Q: What does r2SCAN give for BiMg2O6As (Cmcm)?
A: The theoretical E_gap is 4.08 eV.